{"formula": "Y2CoNiSn4", "sg": "Pm, #6", "xc": "r²SCAN", "mean Bader charge on yttrium atoms [e]": 1.66, "mean Bader charge on cobalt atoms [e]": -0.65, "mean Bader charge on nickel atoms [e]": -0.78, "mean Bader charge on tin atoms [e]": -0.47}
{"formula": "Ag4Au2In", "sg": "C2/m, #12", "xc": "r²SCAN", "mean Bader charge on silver atoms [e]": 0.06, "mean Bader charge on gold atoms [e]": -0.43, "mean Bader charge on indium atoms [e]": 0.62}
{"formula": "ZrSe3", "sg": "Cmcm", "xc": "r²SCAN+rVV10", "mean Bader charge on zirconium atoms [e]": 1.97, "mean Bader charge on selenium atoms [e]": -0.66}
{"formula": "β-InSe", "sg": "P63/mmc", "xc": "r²SCAN+rVV10", "mean Bader charge on indium atoms [e]": 0.77, "mean Bader charge on selenium atoms [e]": -0.77}